First-principles data

LiMgAsO4 in Pnma was studied in r²SCAN+rVV10, where its magnetic moment per formula unit equals 0.00 μB.